Pr3Ag4Sn4 (Immm) by DFT (r2SCAN) => cell volume (22 atoms) 542.5 Å³, volume per atom 24.66 Å³
1T-VSe2 (P-3m1) by DFT-LDA => cell volume (Z = 1) 54.42 Å³
LaTeCl (Pmmn) by HSE06+D3(BJ) => cell volume 211.6 Å³, number of atoms in the cell 6, volume per atom 35.26 Å³
YIn4N5 (I4/m) by GFN1-xTB (tight binding) => unit-cell volume (20 atoms) 150.3 Å³
Tl2OsCl3Br3 (Fmm2) by SevenNet-l3i5 (machine-learned potential) => conventional cell volume 1099 Å³, number of atoms in the cell 36, volume per atom 30.53 Å³
L12 NbRh3 by PET-OMAD-S (machine-learned potential) => volume of the conventional unit cell (4 atoms) 56.79 Å³
Sr3Sc2O5Se (P4/mmm) by DFT (r2SCAN) => unit cell volume (11 atoms) 182.7 Å³
Rb2Zn3Te4 (C222) by r2SCAN+rVV10 => unit-cell volume (Z = 2) 570.1 Å³
SICl (R-3) by DFT (PBEsol) => volume of the unit cell (hexagonal axes, Z = 18) 1927 Å³
Ca2Zn3O5 (R3m) by MACE-MPA-0 (machine-learned potential) => unit cell volume (hexagonal axes) 439.0 Å³, number of atoms in the cell 30, volume per atom 14.63 Å³
Mg2Re2Si2C (I4/mmm) by DFT (r2SCAN) => volume of the conventional unit cell (14 atoms) 218.5 Å³, volume per atom 15.61 Å³
Sr8AgSn2 (C2/m) by DFT (r2SCAN) => cell volume (22 atoms) 888.4 Å³
Y2AsBr2 (R-3m) by vdW-DF3-opt2 => unit cell volume (hexagonal axes, 15 atoms) 413.9 Å³, volume per atom 27.59 Å³
Cd5Zn2STe6 (Cm) by DFT (PBEsol) => unit cell volume 864.5 Å³, number of atoms in the cell 28, volume per atom 30.88 Å³
ordered Mg0.2Zn0.8S0.8Se0.2 (R3m) by DFT (PBEsol) => volume of the conventional unit cell (hexagonal axes, 30 atoms) 614.1 Å³
BaYNiO4 (P21/m) by r2SCAN+U => volume of the unit cell 390.3 Å³, number of formula units Z 4
KNaH2S2 (Pm) by DFT (PBE) => unit cell volume 130.4 Å³, number of atoms in the cell 6
Hg2SSe (Pmn21) by DFT (PBEsol) => cell volume 217.8 Å³, number of formula units Z 2
ordered Zn0.5Hg0.5Te0.25Se0.75 (Cm) by DFT (r2SCAN) => conventional cell volume (16 atoms) 439.1 Å³, volume per atom 27.45 Å³
distorted-rutile NbO2 (I41/a) by DFT-LDA => volume of the conventional unit cell (96 atoms) 1089 Å³
Ta3Ir4In2Sb3 (P-43m) by r2SCAN+rVV10 => conventional cell volume 239.5 Å³, number of formula units Z 1
Ag3SBr (R32) by PET-OMAD-S (machine-learned potential) => unit cell volume (hexagonal axes) 327.3 Å³, number of formula units Z 3
K8Sc9Zr18O18N18 (P3m1) by DFT (r2SCAN) => volume of the unit cell (71 atoms) 929.4 Å³
AgCd2ScTe4 (R3m) by DFT (r2SCAN) => cell volume V (hexagonal axes, 24 atoms) 774.0 Å³